We ran r²SCAN+U on cubic Cs$_2$KPuBr$_6$ (Fm$\bar{3}$m, no. 225) and found that its unit cell volume (40 atoms) is 1700 Å³.

When orthorhombic MgZn$_2$O$_3$ (Immm, no. 71) is calculated with r2SCAN, the unit cell volume (Z = 2) is 126.5 Å³.

When rhombohedral K$_5$AuSb$_2$ (R$\bar{3}$m, no. 166) is calculated with r²SCAN+rVV10, the unit cell volume (hexagonal axes, 24 atoms) is 859.4 Å³.

When Mg2ZrO4 (Imma) is calculated with r²SCAN+D3(BJ), the unit cell volume (Z = 4) is 327.7 Å³ and the volume per atom is 11.70 Å³.

We ran HSE06 on monoclinic Al$_2$PSb (Cm, no. 8) and found that its unit cell volume is 392.3 Å³ and its number of atoms in the cell is 16.

When rhombohedral PdAu (R$\bar{3}$m, no. 166) is calculated with PET-OMAD-S (machine-learned potential), the unit cell volume (hexagonal axes) is 94.15 Å³ and the number of formula units Z is 3.

We ran r²SCAN+rVV10 on orthorhombic K$_2$ZnTe$_2$ (Ibam, no. 72) and found that its unit cell volume (20 atoms) is 694.4 Å³.

When monoclinic CaPbHgO$_2$Cl$_2$ (Cm, no. 8) is calculated with MACE-MPA-0 (machine-learned potential), the unit cell volume is 304.9 Å³, the number of formula units Z is 2 and the volume per atom is 21.78 Å³.

We ran r2SCAN on BaPt2Cu3 (P6/mmm) and found that its unit cell volume (Z = 1) is 107.2 Å³.

When orthorhombic Fe$_2$Co$_5$Si (Pbam, no. 55) is calculated with r2SCAN, the unit cell volume (Z = 2) is 175.8 Å³.

When mitrofanovite Pt3Te4 (R-3m) is calculated with PET-MAD-S 1.6 (machine-learned potential), the unit cell volume (hexagonal axes, 21 atoms) is 520.9 Å³.

We ran r²SCAN+rVV10 on monoclinic Mg$_2$CdBe$_2$Te$_5$ (C2, no. 5) and found that its unit cell volume (Z = 2) is 573.6 Å³ and its volume per atom is 28.68 Å³.

When imiterite (Ag$_2$HgS$_2$) is calculated with PET-OMAD-S (machine-learned potential), the unit cell volume is 198.1 Å³ and the number of formula units Z is 2.

When ErAG (Er$_3$Al$_5$O$_{12}$) is calculated with revPBE, the unit cell volume (160 atoms) is 1782 Å³ and the volume per atom is 11.14 Å³.

We ran PBEsol on rhombohedral Ga$_2$Al$_3$NSb$_4$ (R3m, no. 160) and found that its unit cell volume (hexagonal axes, 30 atoms) is 750.0 Å³ and its volume per atom is 25.00 Å³.

When BeAg2GeTe4 (I-42m) is calculated with r²SCAN+SOC, the unit cell volume (16 atoms) is 462.8 Å³.

We ran PBEsol on GeSi7 (P-43m) and found that its unit cell volume is 162.8 Å³ and its number of formula units Z is 1.

We ran MACE-MPA-0 (machine-learned potential) on hexagonal SeO$_3$ (P6$_3$22, no. 182) and found that its unit cell volume (Z = 2) is 81.27 Å³.

When monoclinic YAgS$_2$ (Pm, no. 6) is calculated with r2SCAN, the unit cell volume (12 atoms) is 258.0 Å³.

When PbVOF4 (Fdd2) is calculated with PBE+U, the unit cell volume is 1696 Å³, the number of atoms in the cell is 112 and the volume per atom is 15.14 Å³.

We ran PBEsol on orthorhombic Sn$_2$Pb$_2$SeTe$_3$ (Cmmm, no. 65) and found that its unit cell volume (16 atoms) is 497.2 Å³ and its volume per atom is 31.07 Å³.

We ran r2SCAN on tetragonal Ag$_2$CdSe$_4$ (I4$_1$/a, no. 88) and found that its unit cell volume is 648.0 Å³ and its number of atoms in the cell is 28.

When trigonal HfMoN$_2$ (P$\bar{3}$m1, no. 164) is calculated with PBEsol, the unit cell volume is 42.66 Å³ and the number of formula units Z is 1.

We ran LDA on rock-salt ScN (Fm-3m) and found that its unit cell volume (Z = 4) is 87.27 Å³.